Os4Sb4Te3S (space group P1) by r²SCAN -> unit cell volume (12 atoms) 259.2 Å³